{"compound": "HfSnTiSe6", "space_group": "Cm", "method": "r2SCAN+D3(BJ)", "average bond length from Hf to its 6 closest atoms [Å]": 2.665, "average bond length from Sn to its 6 closest atoms [Å]": 2.696}